r2SCAN+rVV10 run on GeSbF5 (P1, triclinic) finished: bulk over shear modulus = 1.87, longitudinal sound speed = 2.57 km/s, transverse sound speed = 1.44 km/s, mean sound speed = 1.60 km/s, Debye temperature = 190 K, minimum lattice thermal conductivity = 0.48 W/(m K)
DFT (r2SCAN) run on NH4AlBP2O8(OH) (P21/c, monoclinic) finished: shear modulus = 37.8 GPa, Young's modulus = 92.1 GPa, Poisson ratio = 0.22, density = 2.46 g/cm³, hydrostatic bulk modulus = 44.7 GPa, universal anisotropy index = 2.1
DFT (r2SCAN) run on Ca4Ru2O9 (P21/c, monoclinic) finished: elastic constant (C46) = 2.5 GPa
r2SCAN+rVV10 run on Na2MoBr6 (R-3, rhombohedral) finished: lowest optical phonon at the zone centre (negative if imaginary) = 30.92 cm⁻¹
SevenNet-0 (machine-learned potential) run on RbHgGaF6 (P312, trigonal) finished: energy of formation = -2.29 eV per atom
r2SCAN+rVV10 run on Ba2GeAs2 (P21/c, monoclinic) (remark: without LO-TO splitting) finished: top optical phonon = 273 cm⁻¹
r2SCAN+rVV10 run on Cs2LaCeS4 (P-3m1, trigonal) finished: energy of formation = -2.16 eV per atom
DFT (r2SCAN) run on Hf2Ag (I4/mmm, tetragonal), dilute limit of V doping (remark: it replaces Ag; with a chemical potential of -0.32 eV for the replaced atom) finished: heat of solution from its element = 0.49 eV
DFT (r2SCAN) run on Hf3TaB4 (Pm) finished: interband ε2 (0.5 eV) = 30, interband ε2 (0.75 eV) = 14, interband ε2 (1 eV) = 11, interband ε2 (1.25 eV) = 9.9, interband ε2 (1.5 eV) = 11, interband ε2 (2 eV) = 15
DFT (r2SCAN) run on PdInF5 (C2/c) finished: theoretical band gap = 1.37 eV
r2SCAN+rVV10 with HSE06 band edges run on TiAl3(001) contact to ZnGa2Se4(100) (remark: this method failed a lab check: a barrier's change between two metals on one substrate) finished: electron barrier = 1.18 eV, hole barrier = 1.25 eV
HSEsol run on SrSb2Te8Se2 (C2221) finished: volume = 33.6 Å³ per atom